Simulation summary

Formula, Symmetry, Method, Result
ordered HgSe0.5S0.5, P3m1, r²SCAN+rVV10, E_hull 43 meV/atom; atomisation energy per atom 2.02 eV/atom; DOS(EF) 0.008 per eV per atom; unrenormalized Sommerfeld coefficient γ0 0.036 mJ/(mol K²); mass density 7.79 g cm⁻³; spin-orbit-corrected formation energy per atom -0.216 eV/atom
Mg5IrAu, P4/mmm, r²SCAN, E_hull 51 meV/atom; atomisation energy per atom 3.10 eV/atom; DOS(EF) 0.35 per eV per atom; unrenormalized Sommerfeld coefficient γ0 5.81 mJ/(mol K²); mass density 6.34 g cm⁻³; spin-orbit-corrected formation energy per atom -0.364 eV/atom
Hf5MoRu4, P4/mmm, r²SCAN, E_hull 28 meV/atom; atomisation energy per atom 6.95 eV/atom; DOS(EF) 0.42 per eV per atom; unrenormalized Sommerfeld coefficient γ0 9.9 mJ/(mol K²); mass density 13.51 g cm⁻³; spin-orbit-corrected formation energy per atom -0.697 eV/atom
NiP3Si3, P2_1, r²SCAN, E_hull 76 meV/atom; atomisation energy per atom 4.33 eV/atom; DOS(EF) 0.33 per eV per atom; unrenormalized Sommerfeld coefficient γ0 5.46 mJ/(mol K²); mass density 3.52 g cm⁻³
CoRh5Al6, Immm, r²SCAN, E_hull 8 meV/atom; atomisation energy per atom 5.51 eV/atom; DOS(EF) 0.27 per eV per atom; unrenormalized Sommerfeld coefficient γ0 7.6 mJ/(mol K²); mass density 7.84 g cm⁻³
CoO6PdSr2, P-1, r²SCAN+U, E_hull 71 meV/atom; DOS(EF) 0.76 per eV per atom; unrenormalized Sommerfeld coefficient γ0 17.9 mJ/(mol K²); mass density 6.05 g cm⁻³
CoGeON, P4/mmm, r²SCAN, E_hull 530 meV/atom; atomisation energy per atom 4.26 eV/atom; DOS(EF) 0.21 per eV per atom; unrenormalized Sommerfeld coefficient γ0 1.96 mJ/(mol K²); mass density 6.83 g cm⁻³
CN4Ti5, Immm, r²SCAN, E_hull 7 meV/atom; atomisation energy per atom 6.79 eV/atom; DOS(EF) 0.37 per eV per atom; unrenormalized Sommerfeld coefficient γ0 8.7 mJ/(mol K²); mass density 5.32 g cm⁻³
ScSrZn4, P6/mmm, r²SCAN, E_hull 0.0 meV/atom; atomisation energy per atom 2.33 eV/atom; DOS(EF) 0.45 per eV per atom; unrenormalized Sommerfeld coefficient γ0 6.42 mJ/(mol K²); mass density 5.24 g cm⁻³
CInTi3, Cmcm, r²SCAN, E_hull 35 meV/atom; atomisation energy per atom 5.42 eV/atom; DOS(EF) 0.72 per eV per atom; unrenormalized Sommerfeld coefficient γ0 8.50 mJ/(mol K²); mass density 5.81 g cm⁻³
Sr5Mg24, I-43m, r²SCAN, E_hull 70 meV/atom; atomisation energy per atom 1.73 eV/atom; DOS(EF) 0.67 per eV per atom; unrenormalized Sommerfeld coefficient γ0 45.5 mJ/(mol K²); mass density 2.14 g cm⁻³
Ni3Sb(PO4)4, Pm, r²SCAN+U, E_hull 101 meV/atom; DOS(EF) 0.07 per eV per atom; unrenormalized Sommerfeld coefficient γ0 4.3 mJ/(mol K²); mass density 4.23 g cm⁻³; spin-orbit-corrected formation energy per atom -1.936 eV/atom